DFT results

* Ni2SnSb (P-6m2): HSE06 volume of the unit cell (4 atoms) 67.35 Å³
* Heusler LiPd2Ge (Fm-3m): AM05 conventional cell volume 215.7 Å³, number of atoms in the cell 16